DFT results

## hexagonal NiRh<sub>4</sub>Bi<sub>5</sub> (P6<sub>3</sub>/mmc)
a learned potential, harmonic, on a structure that the potential relaxed and DFT didn't results
upper-to-lower edge frequency ratio of the lowest phonon band gap (machine-learning potential, 1 if no gap): 1.06
E<sub>ZP</sub> (ML potential): 21.5 meV atom⁻¹
vibrational contribution to the entropy at T = 298 K (ML potential): 424 J/(mol K)

## tetragonal MgPtMoO<sub>6</sub> (I4<sub>1</sub>/amd)
PET-MAD, harmonic, on a structure that the potential relaxed and DFT didn't results
upper-to-lower edge frequency ratio of the lowest phonon band gap (machine-learning potential, 1 if no gap): 1.04
E<sub>ZP</sub> (ML potential): 71.9 meV atom⁻¹
vibrational contribution to the entropy at T = 298 K (ML potential): 171.0 J/(mol K)

## tetragonal Be<sub>2</sub>GeSiP<sub>4</sub> (I-4)
a learned potential, harmonic, on a structure that the potential relaxed and DFT didn't results
upper-to-lower edge frequency ratio of the lowest phonon band gap (machine-learning potential, 1 if no gap): 1.13
E<sub>ZP</sub> (ML potential): 68.5 meV atom⁻¹
vibrational contribution to the entropy at T = 298 K (ML potential): 139.2 J/(mol K)

## Y2Ni2O5 (P21/m)
PET-OMat, harmonic, on a structure that the potential relaxed and DFT didn't results
upper-to-lower edge frequency ratio of the lowest phonon band gap (machine-learning potential, 1 if no gap): 1
E<sub>ZP</sub> (ML potential): 57.1 meV atom⁻¹
vibrational contribution to the entropy at T = 298 K (ML potential): 189.0 J/(mol K)

## monoclinic YPSe<sub>3</sub> (P2<sub>1</sub>/c)
PET-MAD, harmonic, on a structure that the potential relaxed and DFT didn't results
upper-to-lower edge frequency ratio of the lowest phonon band gap (machine-learning potential, 1 if no gap): 1.58
E<sub>ZP</sub> (ML potential): 30.8 meV atom⁻¹
vibrational contribution to the entropy at T = 298 K (ML potential): 179.5 J/(mol K)

## orthorhombic Sr<sub>2</sub>ZnSiS<sub>5</sub> (Pbca)
PET-MAD, harmonic, on a structure that the potential relaxed and DFT didn't results
upper-to-lower edge frequency ratio of the lowest phonon band gap (machine-learning potential, 1 if no gap): 1.03
E<sub>ZP</sub> (ML potential): 40.0 meV atom⁻¹
vibrational contribution to the entropy at T = 298 K (ML potential): 274.5 J/(mol K)

## La3NdNi2Ti2O12 (P-1)
a learned potential, harmonic, on a structure that the potential relaxed and DFT didn't results
upper-to-lower edge frequency ratio of the lowest phonon band gap (machine-learning potential, 1 if no gap): 1
E<sub>ZP</sub> (ML potential): 60.8 meV atom⁻¹
vibrational contribution to the entropy at T = 298 K (ML potential): 418 J/(mol K)

## orthorhombic HfGeMoN<sub>4</sub> (C222<sub>1</sub>)
a learned potential, harmonic, on a structure that the potential relaxed and DFT didn't results
upper-to-lower edge frequency ratio of the lowest phonon band gap (machine-learning potential, 1 if no gap): 1.07
E<sub>ZP</sub> (ML potential): 75.9 meV atom⁻¹
vibrational contribution to the entropy at T = 298 K (ML potential): 116.9 J/(mol K)